DFT (PBEsol) run on arsenic triiodide [R-3, rhombohedral] (remark: it relaxed far from the starting structure) finished: unit cell volume (hexagonal axes, 24 atoms) = 877.9 Å³
DFT (r2SCAN) run on TaNbN [P3m1] finished: unit cell volume (Z = 1) = 40.95 Å³, volume per atom = 13.65 Å³
EAM (force field) run on Al10MoW [P312, trigonal] finished: unit cell volume = 203.8 Å³, number of formula units Z = 1
DFT (r2SCAN) run on NbAcSr2O6 [P2_1/c, monoclinic] finished: volume of the unit cell = 311.2 Å³, number of atoms in the cell = 20
PET-OMat-S (machine-learned potential) run on LaGe5 [Immm, orthorhombic] finished: cell volume V (12 atoms) = 258.6 Å³
WC run on ZnGa6La [P4/mmm, tetragonal] finished: unit-cell volume (8 atoms) = 154.4 Å³
DFT (r2SCAN) run on AlPO4 [P21] finished: volume of the unit cell (12 atoms) = 184.0 Å³
r²SCAN+D3(BJ) run on HgZn2Au6Pt3 [Cmm2, orthorhombic] finished: conventional cell volume = 390.6 Å³, number of formula units Z = 2
SevenNet-0+D3(BJ) (machine-learned potential) run on Al3GaN4 [C2/m, monoclinic] finished: unit-cell volume = 320.1 Å³, number of formula units Z = 4, volume per atom = 10.00 Å³
DFT (PBEsol) run on Cu2Pd3 [R-3m, rhombohedral] finished: conventional cell volume (hexagonal axes, 15 atoms) = 201.1 Å³
vdW-DF3-opt2 run on SnTiSr2O6 [I4/m, tetragonal] finished: volume of the conventional unit cell = 253.4 Å³, number of formula units Z = 2, volume per atom = 12.67 Å³
PET-OMat-S (machine-learned potential) run on CoHf3O [Cmcm, orthorhombic] finished: unit cell volume (Z = 4) = 314.6 Å³